[rev-vdW-DF2] alpha-ThSi2-type lanthanum disilicide (space group I41/amd): unit-cell volume = 258.6 Å³, number of formula units Z = 4
[SevenNet-0 (machine-learned potential)] CSi5 (space group P-6m2): unit-cell volume (12 atoms) = 196.2 Å³
[MACE-MPA-0 (machine-learned potential)] In2BAs3 (space group Imm2): unit-cell volume = 287.0 Å³, number of atoms in the cell = 12
[r2SCAN+rVV10] Co5V2Ti3Li3Ge5 (space group Imm2): unit-cell volume = 451.1 Å³, number of formula units Z = 2
[PBEsol] Ru2MgCa2 (space group Immm): unit-cell volume = 213.3 Å³, number of atoms in the cell = 10
[HSEsol] Cu5FeO8 (space group F-43m): unit-cell volume = 544.9 Å³, number of atoms in the cell = 56
[HSE06] Cs3Br2I (space group P-3m1): unit-cell volume (Z = 1) = 316.9 Å³, volume per atom = 52.82 Å³
[r2SCAN] FeB-type YCu (space group Pnma): unit-cell volume = 171.8 Å³, number of formula units Z = 4
[r2SCAN+U] Sr8Fe8O23 (space group I4/mmm): unit-cell volume = 920.4 Å³, number of formula units Z = 2
[PET-MAD-S 1.6 (machine-learned potential)] WMo5Nb (space group Pm): unit-cell volume (Z = 2) = 225.0 Å³
[r2SCAN+D3(BJ)] tin(IV) sulfide (space group P21/c): unit-cell volume = 330.5 Å³, number of formula units Z = 4
[r2SCAN] FeInSn (space group Fddd): unit-cell volume (Z = 16) = 937.4 Å³
[r2SCAN] CaGeIrO5 (space group C2/c): unit-cell volume (Z = 4) = 387.5 Å³, volume per atom = 12.11 Å³
[r2SCAN+U] WCsCl5 (space group P4/m): unit-cell volume = 231.5 Å³, number of atoms in the cell = 7
[PBEsol] Zr4AuAg (space group P4/mmm): unit-cell volume (6 atoms) = 123.2 Å³
[r2SCAN+rVV10] Rh2MnSe4 (space group C2/m): unit-cell volume (Z = 2) = 271.9 Å³